Task: estimate the r2SCAN result for VI2 (Pbcn).
Answer: unit cell volume (Z = 4) 379.3 Å³

Task: estimate the r2SCAN result for orthorhombic Ca2MnGaO5 (#46).
Answer: unit cell volume 439.2 Å³ and number of atoms in the cell 36

Q: What does r2SCAN give for MgCd2Se2S (Cmc21)?
A: The unit cell volume is 640.6 Å³ and the number of atoms in the cell is 24.

Task: estimate the r²SCAN+rVV10 result for orthorhombic Ho5NiSb2 (#62).
Answer: unit cell volume (Z = 4) 815.4 Å³ and volume per atom 25.48 Å³

Task: estimate the r²SCAN+U result for InVO3 (R3c).
Answer: unit cell volume (hexagonal axes) 340.2 Å³ and number of atoms in the cell 30

Q: What does LDA give for Hf3Si5 (P-62m)?
A: The unit cell volume (Z = 1) is 125.6 Å³.

Task: estimate the HSE06 result for orthorhombic BaCaSiBi (#47).
Answer: unit cell volume 124.1 Å³ and number of atoms in the cell 4

Task: estimate the PBEsol result for monoclinic Sr2WO5 (#5).
Answer: unit cell volume 273.3 Å³ and number of formula units Z 2

Q: What does r2SCAN give for RhNiP (P-62m)?
A: The unit cell volume is 106.5 Å³ and the number of formula units Z is 3.

Task: estimate the SCAN+rVV10 result for InAuNiSn (P3m1).
Answer: unit cell volume (4 atoms) 75.77 Å³ and volume per atom 18.94 Å³

Task: estimate the PET-OMat-S (machine-learned potential) result for tetragonal CaPt2Sn (#123).
Answer: unit cell volume 78.24 Å³ and number of atoms in the cell 4

Task: estimate the MACE-MPA-0 (machine-learned potential) result for orthorhombic MoPd5Cu2 (#69).
Answer: unit cell volume (32 atoms) 463.1 Å³ and volume per atom 14.47 Å³

Q: What does r²SCAN+rVV10 give for monoclinic Li2TeS3 (#14)?
A: The unit cell volume is 481.4 Å³, the number of formula units Z is 4 and the volume per atom is 20.06 Å³.

Task: estimate the SevenNet-l3i5 (machine-learned potential) result for Cd5SSe3Te (R3m).
Answer: unit cell volume (hexagonal axes, 30 atoms) 721.8 Å³

Q: What does r²SCAN+rVV10 give for tetragonal BaZnSb2 (#139)?
A: The unit cell volume (Z = 4) is 475.7 Å³.

Task: estimate the r²SCAN+D4 result for tetragonal scheelite BiVO4 (I41/a).
Answer: unit cell volume (Z = 4) 302.4 Å³